Formula; Symmetry; Theory; Result
Zr2PS; R3m; r2SCAN; cell volume V (hexagonal axes, Z = 3) 221.2 Å³
BiCdSrH; P4/nmm; r2SCAN+rVV10; "cell volume V 189.8 Å³; number of formula units Z 2"
SiGe; P6_3/mmc; PET-OMat-S (machine-learned potential); "cell volume V 73.68 Å³; number of formula units Z 2"
SnGe3O4; Pm; rev-vdW-DF2; cell volume V (8 atoms) 133.9 Å³
Pb4SSe2Te; Fmmm; PBEsol; "cell volume V 925.1 Å³; number of atoms in the cell 32"
ZnFe2GeN4; Pc; r2SCAN; "cell volume V 895.2 Å³; number of atoms in the cell 80; volume per atom 11.19 Å³"
NbTiC2; P4/mmm; r2SCAN; cell volume V (4 atoms) 42.98 Å³
Mo2S2SeTe; Cm; PET-OMAD-S+D3(BJ) (machine-learned potential); "cell volume V 218.8 Å³; number of atoms in the cell 12"
PuFeCaO6; P-31c; r2SCAN+U; "cell volume V 242.5 Å³; number of atoms in the cell 18"
PtLuP; P-6m2; r2SCAN+SOC; cell volume V (Z = 1) 54.31 Å³
Al2SeS; P3m1; LDA; "cell volume V 358.2 Å³; number of formula units Z 4"
SbVS4; P-6m2; PBE+D3(BJ); "cell volume V 115.5 Å³; number of formula units Z 1"
NiAsS; Pmn2_1; r2SCAN; "cell volume V 94.02 Å³; number of formula units Z 2"
SnPb4STe4; I4/mmm; HSE06; "cell volume V 655.3 Å³; number of atoms in the cell 20"
SiB12C2; Cm; r2SCAN; "cell volume V 228.0 Å³; number of atoms in the cell 30"
ZnCo2Sc3; P4/mmm; PBEsol; cell volume V (Z = 1) 94.15 Å³
HfNbCN; P3m1; LDA; "cell volume V 44.04 Å³; number of formula units Z 1; volume per atom 11.01 Å³"
Si2GeSn; Cm; PBEsol; "cell volume V 396.8 Å³; number of formula units Z 4"
Al4ScLu2Gd; P4/mmm; r2SCAN; cell volume V (8 atoms) 171.5 Å³
NaLaMgTeO6; P21/m; r2SCAN; "cell volume V 242.6 Å³; number of atoms in the cell 20; volume per atom 12.13 Å³"
TiSnSe3Te; P2_1/m; rev-vdW-DF2; "cell volume V 307.2 Å³; number of formula units Z 2; volume per atom 25.60 Å³"
Si3SnGe2; Cm; PBE; cell volume V (Z = 4) 582.1 Å³
AgAlSnS4; I-4; r2SCAN+SOC; cell volume V (14 atoms) 338.3 Å³
ZrMgAs2; R-3m; PBEsol; "cell volume V (hexagonal axes) 243.4 Å³; number of formula units Z 3"